We ran r2SCAN on calcium pyroborate (space group P212121) and found that its vibrational free energy at 50 K is 97 meV per atom, its vibrational free energy at 100 K is 96 meV per atom, its vibrational free energy at 200 K is 89 meV per atom, its vibrational free energy at 298 K is 76 meV per atom, its vibrational free energy at 600 K is 5 meV per atom and its vibrational free energy at 1000 K is -140 meV per atom.
When AlAsGa2P2 (space group P3m1) (+2.4% biaxial strain in the (0001) plane) is calculated with MS0, the computed band gap is 1.61 eV.
We ran HSE06 on Sn-site In in tin monoxide (space group Pmn21) and found that its ε(+1/0) − Ev is 0.20 eV, its Ec − ε(+1/0) is 1.88 eV, its ε(0/-1) − Ev is 0.84 eV and its Ec − ε(0/-1) is 1.24 eV.
When zinc-blende cadmium sulfide is calculated with the study of doping limits (r²SCAN, against HSE06's band edges), the n-type doping limit (E_CBM − EF) is -0.96 eV and the VBM-referenced Fermi energy at the hole-doping limit is -0.05 eV.